With r2SCAN, we obtain for monoclinic Y5ScN6 (C2/m, monoclinic) an elastic stiffness constant C44 of 129 GPa, an elastic stiffness constant C55 of 129 GPa, an elastic stiffness constant C66 of 131 GPa, an elastic stiffness constant C15 of 4.4 GPa, an elastic stiffness constant C25 of -5.3 GPa and an elastic stiffness constant C35 of 0.1 GPa.
With r2SCAN, we obtain for tetragonal Pd2CuAu (P4/mmm, tetragonal) an elastic stiffness constant C11 of 204 GPa, an elastic stiffness constant C12 of 148 GPa, an elastic stiffness constant C13 of 155 GPa, an elastic stiffness constant C33 of 210 GPa, an elastic stiffness constant C44 of 72.8 GPa and an elastic stiffness constant C66 of 62.8 GPa.
With r2SCAN+U, we obtain for monoclinic SrCrO3 (P21/m, monoclinic) an elastic stiffness constant C44 of 38.6 GPa, an elastic stiffness constant C55 of 95.0 GPa, an elastic stiffness constant C66 of 10.6 GPa, an elastic stiffness constant C15 of -0.7 GPa, an elastic stiffness constant C25 of -1.7 GPa and an elastic stiffness constant C35 of -1.3 GPa.
Calculations on orthorhombic ErNiGa2 (Cmcm, orthorhombic) with r2SCAN yield an elastic stiffness constant C44 of 65.5 GPa, an elastic stiffness constant C55 of 105 GPa and an elastic stiffness constant C66 of 48.9 GPa.
Calculations on monoclinic GeAsP (C2, monoclinic) with r2SCAN+rVV10 and r2SCAN yield an elastic stiffness constant C44 of 43.6 GPa, an elastic stiffness constant C55 of 17.4 GPa, an elastic stiffness constant C66 of 14.4 GPa, an elastic stiffness constant C15 of -2.5 GPa, an elastic stiffness constant C25 of -4.5 GPa and an elastic stiffness constant C35 of -15.4 GPa.
With r2SCAN, we obtain for triclinic BaZn2(BO3)2 (P-1, triclinic) an elastic stiffness constant C44 of 22.5 GPa, an elastic stiffness constant C55 of 33.3 GPa, an elastic stiffness constant C66 of 35.4 GPa, an elastic stiffness constant C14 of -9.4 GPa, an elastic stiffness constant C15 of 35.3 GPa and an elastic stiffness constant C16 of 2.2 GPa.
Calculations on Gd2O2(CO3) (Cmcm) with r2SCAN yield an elastic stiffness constant C44 of 89.2 GPa, an elastic stiffness constant C55 of 52.0 GPa and an elastic stiffness constant C66 of 34.3 GPa.
With r2SCAN+rVV10, we obtain for orthorhombic K2PdBi2 (Cmcm, orthorhombic) an elastic stiffness constant C11 of 30.5 GPa, an elastic stiffness constant C12 of 13.2 GPa, an elastic stiffness constant C13 of 7.2 GPa, an elastic stiffness constant C22 of 30.3 GPa, an elastic stiffness constant C23 of 19.8 GPa and an elastic stiffness constant C33 of 40.5 GPa.
Calculations on C18H22N4O6 (P-1) with r2SCAN+rVV10 yield an elastic stiffness constant C45 of -1.7 GPa, an elastic stiffness constant C46 of 3.7 GPa and an elastic stiffness constant C56 of -0.6 GPa.
With r2SCAN+U, we obtain for rhombohedral FeRhF6 (R-3, rhombohedral) an elastic stiffness constant C11 of 80.7 GPa, an elastic stiffness constant C12 of -2.2 GPa, an elastic stiffness constant C13 of 39.8 GPa, an elastic stiffness constant C33 of 110 GPa, an elastic stiffness constant C44 of 62.9 GPa and an elastic stiffness constant C14 of -29.5 GPa.
Calculations on trigonal TaNbCSe2 (P3m1, trigonal) with r2SCAN+rVV10 yield an elastic stiffness constant C11 of 265 GPa, an elastic stiffness constant C12 of 51.5 GPa, an elastic stiffness constant C13 of 19.0 GPa, an elastic stiffness constant C33 of 70.3 GPa, an elastic stiffness constant C44 of 19.3 GPa and an elastic stiffness constant C14 of 0.1 GPa.
With r2SCAN, we obtain for orthorhombic GdAu (Cmcm, orthorhombic) an elastic stiffness constant C44 of 33.6 GPa, an elastic stiffness constant C55 of 47.8 GPa and an elastic stiffness constant C66 of 7.3 GPa.
Calculations on ScMg4Pt15 (P4/mmm) with r2SCAN yield an elastic stiffness constant C11 of 291 GPa, an elastic stiffness constant C12 of 166 GPa, an elastic stiffness constant C13 of 167 GPa, an elastic stiffness constant C33 of 289 GPa, an elastic stiffness constant C44 of 114 GPa and an elastic stiffness constant C66 of 115 GPa.
With r2SCAN, we obtain for orthorhombic SrLa2SnN4 (Cmcm, orthorhombic) an elastic stiffness constant C11 of 196 GPa, an elastic stiffness constant C12 of 53.6 GPa, an elastic stiffness constant C13 of 63.7 GPa, an elastic stiffness constant C22 of 191 GPa, an elastic stiffness constant C23 of 54.5 GPa and an elastic stiffness constant C33 of 185 GPa.
With r2SCAN, we obtain for La2InRhO6 (P21/c) an elastic stiffness constant C11 of 245 GPa, an elastic stiffness constant C12 of 160 GPa, an elastic stiffness constant C13 of 127 GPa, an elastic stiffness constant C22 of 233 GPa, an elastic stiffness constant C23 of 123 GPa and an elastic stiffness constant C33 of 274 GPa.
With r2SCAN+U, we obtain for trigonal CrSnTaO6 (P-31c, trigonal) an elastic stiffness constant C11 of 379 GPa, an elastic stiffness constant C12 of 164 GPa, an elastic stiffness constant C13 of 130 GPa, an elastic stiffness constant C33 of 241 GPa, an elastic stiffness constant C44 of 122 GPa and an elastic stiffness constant C15 of -2.9 GPa.
Calculations on Bi2Cu(SeO3)4 (P21/c) with r2SCAN yield an elastic stiffness constant C11 of 61.2 GPa, an elastic stiffness constant C12 of 24.1 GPa, an elastic stiffness constant C13 of 29.1 GPa, an elastic stiffness constant C22 of 50.8 GPa, an elastic stiffness constant C23 of 36.6 GPa and an elastic stiffness constant C33 of 104 GPa.
Calculations on LaGaAl2 (Amm2) with r2SCAN yield an elastic stiffness constant C44 of 27.7 GPa, an elastic stiffness constant C55 of 58.1 GPa and an elastic stiffness constant C66 of 68.4 GPa.
Calculations on monoclinic Nb2V4Mo3 (C2/m, monoclinic) with r2SCAN yield an elastic stiffness constant C44 of 41.6 GPa, an elastic stiffness constant C55 of 42.5 GPa, an elastic stiffness constant C66 of 81.2 GPa, an elastic stiffness constant C15 of 12.6 GPa, an elastic stiffness constant C25 of 20.9 GPa and an elastic stiffness constant C35 of -32.3 GPa.
With r2SCAN, we obtain for tetragonal LiGe (I41/a, tetragonal) an elastic stiffness constant C16 of -2.4 GPa.
Calculations on Sc5S6 (C2/m) with r2SCAN yield an elastic stiffness constant C44 of 72.2 GPa, an elastic stiffness constant C55 of 71.8 GPa, an elastic stiffness constant C66 of 59.6 GPa, an elastic stiffness constant C15 of -19.1 GPa, an elastic stiffness constant C25 of 19.0 GPa and an elastic stiffness constant C35 of -0.1 GPa.
Calculations on rhombohedral NbMo6 (R-3m, rhombohedral) with r2SCAN yield an elastic stiffness constant C11 of 405 GPa, an elastic stiffness constant C12 of 174 GPa, an elastic stiffness constant C13 of 195 GPa, an elastic stiffness constant C33 of 384 GPa, an elastic stiffness constant C44 of 138 GPa and an elastic stiffness constant C14 of -30.6 GPa.
Calculations on orthorhombic Sr2CaAl2Ge2 (Immm, orthorhombic) with r2SCAN yield an elastic stiffness constant C44 of 20.9 GPa, an elastic stiffness constant C55 of 30.4 GPa and an elastic stiffness constant C66 of 34.4 GPa.
With r2SCAN, we obtain for ErNi2Al3 (P6/mmm) an elastic stiffness constant C11 of 221 GPa, an elastic stiffness constant C12 of 77.0 GPa, an elastic stiffness constant C13 of 69.5 GPa, an elastic stiffness constant C33 of 265 GPa and an elastic stiffness constant C44 of 84.9 GPa.
Calculations on orthorhombic TiIr2 (Cmmm, orthorhombic) with r2SCAN yield an elastic stiffness constant C44 of 99.9 GPa, an elastic stiffness constant C55 of 210 GPa and an elastic stiffness constant C66 of 208 GPa.
Calculations on C6H6S6 (P21/c) with r2SCAN+rVV10 yield an elastic stiffness constant C46 of 1.0 GPa.
Calculations on rhombohedral Sc4MgRuGa2 (R-3m, rhombohedral) with r2SCAN yield an elastic stiffness constant C11 of 163 GPa, an elastic stiffness constant C12 of 66.4 GPa, an elastic stiffness constant C13 of 31.6 GPa, an elastic stiffness constant C33 of 197 GPa, an elastic stiffness constant C44 of 32.6 GPa and an elastic stiffness constant C14 of -14.6 GPa.
With r2SCAN, we obtain for Y2CoAs (Amm2) an elastic stiffness constant C11 of 137 GPa, an elastic stiffness constant C12 of 63.9 GPa, an elastic stiffness constant C13 of 53.0 GPa, an elastic stiffness constant C22 of 141 GPa, an elastic stiffness constant C23 of 37.8 GPa and an elastic stiffness constant C33 of 149 GPa.
With r2SCAN+rVV10, we obtain for monoclinic La4BiSbS2 (P2/m, monoclinic) an elastic stiffness constant C46 of 22.6 GPa.
Calculations on monoclinic Cu2F5 (C2/c, monoclinic) with r2SCAN yield an elastic stiffness constant C11 of 130 GPa, an elastic stiffness constant C12 of 41.4 GPa, an elastic stiffness constant C13 of 43.4 GPa, an elastic stiffness constant C22 of 110 GPa, an elastic stiffness constant C23 of 58.5 GPa and an elastic stiffness constant C33 of 132 GPa.
Calculations on monoclinic CoInNbS3 (P21/m, monoclinic) with r2SCAN yield an elastic stiffness constant C11 of 49.3 GPa, an elastic stiffness constant C12 of 9.8 GPa, an elastic stiffness constant C13 of 21.6 GPa, an elastic stiffness constant C22 of 117 GPa, an elastic stiffness constant C23 of 25.8 GPa and an elastic stiffness constant C33 of 97.9 GPa.
Calculations on monoclinic V6Al2Sn (C2/m, monoclinic) with r2SCAN yield an elastic stiffness constant C11 of 245 GPa, an elastic stiffness constant C12 of 93.5 GPa, an elastic stiffness constant C13 of 51.9 GPa, an elastic stiffness constant C22 of 136 GPa, an elastic stiffness constant C23 of 74.2 GPa and an elastic stiffness constant C33 of 206 GPa.